At the PBEsol+DMFT level, LaRuIn (space group P-62m, No. 189) shows a γ<sub>el</sub> of 7.032 mJ/(mol K²). According to PBEsol+DMFT, LaRh<sub>3</sub>Al<sub>2</sub> (space group P6/mmm, No. 191) (cell parameters taken from LaAg<sub>3</sub>Al<sub>2</sub>) has a γ<sub>el</sub> of 12.486 mJ/(mol K²).